Simulation summary

[HSE06] SrGeTeO6 (space group P312): volume of the conventional unit cell (Z = 1) = 121.2 Å³, volume per atom = 13.47 Å³
[PBE+D3(BJ)] Al2SbP (space group R-3m): volume of the conventional unit cell (hexagonal axes, 12 atoms) = 228.8 Å³
[vdW-DF2] In2CS (space group R3m): volume of the conventional unit cell (hexagonal axes) = 288.1 Å³, number of atoms in the cell = 12
[rVV10] La2SeSTe4 (space group Amm2): volume of the conventional unit cell = 487.5 Å³, number of formula units Z = 2, volume per atom = 30.47 Å³